Simulation summary

Eu4SrO5 [I4/m] | DFT (r2SCAN) | formation energy -3.01 eV/atom
CuTaTi [P4/nmm] | DFT (r2SCAN) | shear modulus 60.3 GPa | Young's modulus 161 GPa | Poisson ratio 0.33 | density 10.5 g/cm³ | hydrostatic bulk modulus 158 GPa | universal anisotropy index 0.67
BeRbH3 [P2_1/c] | DFT (r2SCAN) | energy above hull 0.0 meV/atom | cohesive energy 2.63 eV/atom | density 2.13 g/cm³
ScCl3 (scandium trichloride) [P2_1/c], at p = 8 GPa | GW (G₀W₀@r²SCAN) | computed smallest direct gap 5.106 eV
cubic HfO2 (110) (distorted by relaxation)/NiAl (110) | r²SCAN+rVV10 (remark: it rests on a soft mode; this method missed its lab check) | static permittivity of the film along the normal 30.8
HfPtNiO6 [P4_2nm], 600 K | r²SCAN+U | lattice thermal conductivity within one 100 nm grain (a) 2.7 W/(m K) | lattice thermal conductivity within one 100 nm grain (b) 2.7 W/(m K) | lattice thermal conductivity within one 100 nm grain (c) 2.1 W/(m K)
YCeLiS4 [Imma] | r²SCAN+rVV10 shifted to the HSE06 gap | computed onset above band gap 0.17 eV | onset of direct absorption at 10 per μm 2.73 eV | direct absorption at 589 nm 0.00 per μm | efficiency of an ideal solar cell 0.5 μm thick by direct absorption 13.5 %
MgAg2F4 [Cmmm] | DFT (r2SCAN) | gap slope with pressure -9.4 meV/GPa | computed gap slope with log volume 0.62 eV | computed least direct gap slope with log volume -1.11 eV | hydrostatic bulk modulus 66.5 GPa
fluorite-type Sn2Pt [Fm-3m], (110) plane strained biaxially by +2.4% | DFT (PBEsol) | lowest optical phonon at the zone centre (negative if imaginary) 109.9 cm⁻¹
Ru (0001)/HfN (001) stack | r²SCAN+rVV10 | work of separation 3.87 J/m² | work of adhesion (at most twice the metal's surface energy) 3.87 J/m² | contact angle 78.8 degrees | spacing 2.33 Å
Pd3SrP [Cm] | DFT (r2SCAN) | absorption of a small sphere in water (400 to 700 nm) 18 μm²/μm³ | absorption of a small sphere in water (700 to 1350 nm) 6.7 μm²/μm³
Ba7Ca5 [Cmmm] | DFT (r2SCAN) | nearest neighbours (Ca–Ca) 3.97 Å | nearest neighbours (Ba–Ca) 4.05 Å | nearest neighbours (Ba–Ba) 4.28 Å
InRh3Ge2 [P6_3/mmc] | DFT (r2SCAN) | elastic constant (C11) 271 GPa | elastic constant (C12) 132 GPa | elastic constant (C13) 138 GPa | elastic constant (C33) 155 GPa | elastic constant (C44) 70.4 GPa
La5AgAu4 [P4/mmm] | DFT (r2SCAN) | width of hyperbolic range 0.00 eV | mean interband ε2 from 800 to 2500 nm 23
Cd2TlMn3Ti6 [Cmmm] | PET-OMat-S (machine-learned potential) | lowest optical phonon at the zone centre (negative if imaginary) 73.94 cm⁻¹
AlTiB2O6 [P2/c] | r²SCAN+U | density 3.67 g/cm³ | energy above competing phases 16 meV/atom